DFT results

We ran r2SCAN on the 193Ir Mössbauer spectrum of Ti$_{2}$Mn$_{2}$RhIrSi$_{2}$ (P$\bar{4}$m2) and found that its isomer shift against Ir metal (Ir) is 0.56 mm/s.
We ran r2SCAN on the 193Ir Mössbauer spectrum of AgIrF$_{5}$ (C2/c) and found that its isomer shift against Ir metal (Ir) is -1.92 mm/s.
When the 193Ir Mössbauer spectrum of CeIrGeH (P$\bar{6}$m2) is calculated with r2SCAN, the isomer shift against Ir metal (Ir) is 0.37 mm/s.
When the 193Ir Mössbauer spectrum of SrRhIr$_{2}$Ga$_{4}$ (R$\bar{3}$m) is calculated with r2SCAN, the isomer shift against Ir metal (Ir) is -0.24 mm/s.
We ran r2SCAN on the 193Ir Mössbauer spectrum of InAlIrO$_{6}$ (P$\bar{3}$1c) and found that its isomer shift against Ir metal (Ir) is 0.79 mm/s.
We ran r2SCAN on the 193Ir Mössbauer spectrum of Sc$_{3}$Ir$_{2}$Zn$_{3}$ (P$\bar{6}$2m) and found that its isomer shift against Ir metal (Ir) is 2.10 mm/s.
We ran r²SCAN+rVV10 on the 193Ir Mössbauer spectrum of Sr$_{6}$IrPt (Amm2) and found that its isomer shift against Ir metal (Ir) is 2.11 mm/s.
When the 193Ir Mössbauer spectrum of IrIn5 (Pmma) is calculated with r2SCAN, the isomer shift against Ir metal (Ir) is -0.51 mm/s.